Calculated properties

When CuFMnO5Te [Pna21] (transition: Néel) is calculated with HSE06 fit to orders, Monte Carlo, the antiferromagnetic ordering temperature T_N by HSE06 total-energy mapping is 44 K. We ran HSE06 fit to orders, Monte Carlo on CrTc2O2F7 [C2/c] (transition: Néel) and found that its antiferromagnetic ordering temperature T_N by HSE06 total-energy mapping is 308 K.